formula  symmetry  system  functional  remark  result  observed
diantimony trisulfide  C2/m, monoclinic  free carriers (electrons)  HSE06 + spin-orbit coupling  -  highest power factor over relaxation time (300 K) 8.9 ×10¹⁰ W/(m K² s); highest power factor over relaxation time (600 K) 21 ×10¹⁰ W/(m K² s); highest power factor over relaxation time (900 K) 28 ×10¹⁰ W/(m K² s)  -
hafnium(IV) selenide  I4̄2d, tetragonal  -  r²SCAN  -  lowest optical phonon at the zone centre (negative if imaginary) 50.86 cm⁻¹; mean electronic relative permittivity 5.224; long-wavelength refractive index (mean over directions) 2.286; birefringence (extraordinary less ordinary index) 0.102  HfSe2 (CdI2 type, P-3m1): electronic permittivity 8.05 (in the basal plane, 298 K, infrared reflectance); HfSe2 (P-3m1): refractive index 2.84
Bi₂P₃N₇  P4̄2₁m, tetragonal  (001) surface  r²SCAN  -  surface ionization energy 4.0 eV  -
TiRu₄Al₃  I4/mmm, tetragonal  -  r²SCAN  -  reflectance (450 nm) 46 %; reflectance (550 nm) 39 %; reflectance (633 nm) 39 %; reflectance (650 nm) 40 %  -
cadmium orthosilicate  I4/mmm, tetragonal  -  MACE-MPA-0 (machine-learned potential)  -  formation energy -1.7 eV per atom  -
In2AlSb3  Imm2  -  PET-MAD-S 1.6 (machine-learned potential)  -  volume 33 Å³ per atom  -
Ru₅Al₄Sn  P4/mmm, tetragonal  -  r²SCAN  -  field gradient Vzz (Sn) -2.28 ×10²¹ V/m²; field gradient's asymmetry (Sn) 0.00  -
Sr₂NiRhO₆  P2₁/c, monoclinic  -  HSE  -  sizes of the largest moments within atomic spheres (Ni) 1.69 μB; sizes of the largest moments within atomic spheres (Rh) 1.34 μB; sizes of the largest moments within atomic spheres (O) 0.22 μB  -
Fe₃Co  C2/m, monoclinic  -  r²SCAN + spin-orbit coupling  -  spin magnetisation 2.49 T  Fe3Co (phase not stated): saturation magnetisation 2.504 T (298 K)
Tl₂AgMoCl₆  R3̄m, rhombohedral  -  r²SCAN+U+rVV10  -  sizes of spin moments (with spin-orbit coupling, Mo) 2.13 μB  -
YTaIr₂Al  I4̄m2, tetragonal  -  r²SCAN  -  resistivity times mean free path along worst axis 18.7 ×10⁻¹⁶ Ω m²  -
Sr2RhZrO6  C2/m  -  r²SCAN  -  net magnetic moment 0.1 μB per atom  -
C₁₈H₁₂Cl₂N₂O₄  P1̄, triclinic  -  HSE  -  theoretical band gap 1.7 eV  -
Co2RhIr2  P-3m1  -  r²SCAN + spin-orbit coupling  -  magnetic anisotropy constant 8.53 MJ/m³; magnetic anisotropy energy 1.7 meV per magnetic atom; magnetic anisotropy field 29 T; magnetic hardness parameter 4.47; bound on the energy product 107 kJ/m³; spin magnetisation 0.73 T  -
churchite-type YPO₄·2H₂O  -  -  r²SCAN+rVV10  -  electron mass (at 5° from the normal to the ab plane) 0.53 m_e; electron mass (at 5° from a) 0.57 m_e; electron mass (along b) 0.61 m_e  -
HfPdPtIn  F-43m  -  r²SCAN  -  shear modulus 36.5 GPa; Young's modulus 102 GPa; Poisson ratio 0.40; density 14 g/cm³; hydrostatic bulk modulus 174 GPa; universal anisotropy index 4.2  -
Na₆CeO₅  I4mm, tetragonal  -  HSE  -  theoretical least direct gap 4.08 eV; theoretical band gap with spin-orbit coupling 4.03 eV; theoretical least direct gap with spin-orbit coupling 4.07 eV  -
TlCuNpS₃  Cmcm, orthorhombic  -  r²SCAN  -  electrons per atom (filled shells, Tl 6s) 1.9; band centre from the valence band top (filled shells, Tl 6s) -4.39 eV; electrons per atom (filled shells, Tl 6p) 0.8; electrons per atom (filled shells, Cu 3d) 9.7; band centre from the valence band top (filled shells, Cu 3d) -2.00 eV; electrons per atom (filled shells, Np 6d) 2.4  -
Tl₄MoO₅  P2₁3, cubic  (100) surface  r²SCAN  -  surface energy 0.1 J/m²  -
YScPdGa  Amm2, orthorhombic  -  r²SCAN  metallic, and in good metals electrons carry most of the heat  bulk over shear modulus 3.35; longitudinal sound speed 4.34 km/s; transverse sound speed 2.00 km/s; mean sound speed 2.26 km/s; Debye temperature 243 K; minimum lattice thermal conductivity 0.61 W/(m K)  -
KSrPuBr₆  P3̄1c, trigonal  -  r²SCAN+rVV10 shifted to the HSE06 gap  -  refractive index at 589 nm (across c) 1.69; refractive index at 589 nm (along c) 1.67  -
YPdZn₂  Cmcm, orthorhombic  -  r²SCAN  -  reflectance (450 nm) 54 %; reflectance (550 nm) 57 %; reflectance (633 nm) 65 %; reflectance (650 nm) 66 %  -
CoCrO4  I41md  -  r²SCAN+U  -  permittivity at 633 nm (ε1) 2.7; permittivity at 633 nm (ε2) 3.4  -
SrCo₂Zn₃  P6/mmm, hexagonal  -  r²SCAN  -  absorption of a small sphere in water (400 to 700 nm) 21 μm²/μm³; absorption of a small sphere in water (700 to 1350 nm) 3.7 μm²/μm³  -
LaPd₂Pt₃  P6/mmm, hexagonal  -  r²SCAN  -  states at the Fermi level 0.74 per eV per atom  -
RbMgTiF₆  Imma, orthorhombic  -  r²SCAN+U  -  theoretical least direct gap 2.04 eV  -
Pd₃Se₂  R32, rhombohedral  -  r²SCAN  -  colour CIELAB (L*) 82; colour CIELAB (a*) -2; colour CIELAB (b*) 7; colour CIELAB (C*) 7  -
CaAgAu₂Ga₂  P3̄m1, trigonal  (0001) surface, Ca-terminated, with AuGa beneath  r²SCAN  -  work function 2.8 eV  -
Ti₁₀CoSb₅  I422, tetragonal  -  r²SCAN  -  nearest neighbours (Co–Sb) 2.61 Å; nearest neighbours (Ti–Ti) 2.61 Å; nearest neighbours (Ti–Co) 2.71 Å; nearest neighbours (Ti–Sb) 2.75 Å  -
RbNiUSe3  Cmcm  -  r²SCAN+rVV10  -  magnetisation 0.073 T; spin polarisation at Fermi level 100 %  -
ordered AgIn₀.₅Ga₀.₅Se₂  I4̄, tetragonal  (110) surface, Se-terminated, with AgIn beneath, from the bulk band edges  HSE  -  surface ionization energy 6.0 eV  -
TiMoZn₂  P4/mmm, tetragonal  -  r²SCAN  -  resistivity times mean free path along worst axis 20.7 ×10⁻¹⁶ Ω m²  -